Calculated properties

Within a dielectric-dependent hybrid + spin-orbit coupling, the BiGa0.75Al0.25O3/Ca0.5Ba0.5SnO3 interface, coherently strained to (001)-oriented K0.5Ag0.5Ta0.5Sb0.5O3 (remark: this method failed a lab check: barrier for electrons) is found to have a barrier height for electrons going from BiGa0.75Al0.25O3 to Ca0.5Ba0.5SnO3 of -0.418 eV.